Calculated properties

Zr2NbB6 in P6/mmm; MS1; volume of the unit cell 88.77 Å³; number of atoms in the cell 9